Simulation summary

Compound; Symmetry; Method; Calculated band gap [eV]
monoclinic Hf₈AgLaCa₂Ba₄O₂₄; Pm, #6; HSE06; 5.31